DFT results

1. HfTi2C2N [No. 107]: r2SCAN meta-GGA unit cell volume 129.3 Å³, number of atoms in the cell 12
2. YMoN3 [No. 26]: r²SCAN-L cell volume V (10 atoms) 130.4 Å³, volume per atom 13.04 Å³
3. Mg4NiZn3 [No. 123]: BEEF-vdW conventional cell volume (Z = 1) 138.2 Å³
4. VHf2NbO8 [No. 35]: DFT (PBEsol) unit cell volume 279.2 Å³, number of atoms in the cell 24